| Crystal | Symmetry | Functional | Coefficient of the T-linear term in the electronic heat capacity [mJ/(mol K²)] |
|---|---|---|---|
| Ir5V | Cmmm | PBEsol+DMFT | 9.516 |